First-principles data

1. LuRh3B2 [P6/mmm]: r²SCAN field gradient Vzz (B) -0.49 ×10²¹ V/m², field gradient's asymmetry (B) 0.00, quadrupole coupling size (B) 0.477 MHz, highest NQR line (B) 0.238 MHz
2. orthorhombic Ca2ZnWN4 [Pmn21, #31]: r²SCAN formation energy -1.0 eV/atom
3. tetragonal Mg2Pt9Ge [P4/mmm, #123]: r²SCAN elastic constant (C11) 288 GPa, elastic constant (C12) 184 GPa, elastic constant (C13) 173 GPa, elastic constant (C33) 293 GPa, elastic constant (C44) 92.7 GPa, elastic constant (C66) 108 GPa
4. tetragonal ScZrNi4B4C2 (112) [P4/mmm, #123], non-spin-polarized: r²SCAN work function 4.5 eV
5. orthorhombic ZnGaCrO4 [Imma, #74]: r2SCAN+U mean phonon frequency (Zn) 191 cm-1, mean phonon frequency (Ga) 239 cm-1, mean phonon frequency (Cr) 329 cm-1, mean phonon frequency (O) 488 cm-1
6. monoclinic SrRu3O9 [P21/m, #11], for T = 600 K: r²SCAN median free path (heat carriers) 13 nm, median speed (heat carriers) 3.2 km/s, median lifetime (heat carriers) 3.3 ps
7. triclinic KV3Te3 (011) [P-1, #2]: r2SCAN+rVV10 surface energy 0.3 J/m2
8. monoclinic Ag2Cr2GeS6 (001) [C2/m, #12], terminated by half a plane of Ag, with 3 S beneath, from the bulk band edges: HSE surface electron affinity 2.5 eV